Simulation summary

LiAl5S8 (space group #81) | r2SCAN | R(58.4 nm) from TDDFT 8.7 % | R(30.4 nm) from TDDFT 0.21 % | 1/α at 58.4 nm (TDDFT) 23.7 nm | 1/α at 30.4 nm (TDDFT) 431.2 nm